First-principles data

Crystal & Symmetry & Method & Result \\
\hline
Fr2AgBr4 & I4/mmm & r2SCAN+rVV10 & formation energy relative to the convex hull 28 meV per atom; total DOS at the Fermi energy 0.45 per eV per atom; γ_bare 7.42 mJ/(mol K²); volumetric mass density 5.55 g cm⁻³; formation energy E_f calculated with spin–orbit coupling (SOC) -1.311 eV atom⁻¹ \\
Y3Cu4Ge2Si2 & Immm & r2SCAN & formation energy relative to the convex hull 14 meV per atom; atomisation energy per atom 4.79 eV atom⁻¹; total DOS at the Fermi energy 0.18 per eV per atom; γ_bare 4.7 mJ/(mol K²); volumetric mass density 6.39 g cm⁻³ \\